Ga2In6O8Pd (space group Fm-3m, no. 225) was studied in DFT (r2SCAN), where its electric field gradient V_zz at Pd equals 0.00 ×10²¹ V/m², its electric field gradient V_zz at In equals -13.5 ×10²¹ V/m², its asymmetry parameter of the electric field gradient at In equals 0.00, its magnitude of C_Q(In) equals 253 MHz, its maximum indium nuclear quadrupole resonance (NQR) frequency equals 42.1 MHz and its electric field gradient V_zz at Ga equals 0.00 ×10²¹ V/m².